Computed values

## Pd2NiSe4 (space group Imma)
r²SCAN+rVV10 results
electronic density of states near the Fermi level (within about 0.4 eV): 0.509 states/eV per atom